First-principles data

crystal; space group; method; net moment [μB/atom]
hexagonal AlB₄Sr; P6/mmm; DFT-r2SCAN; 0.00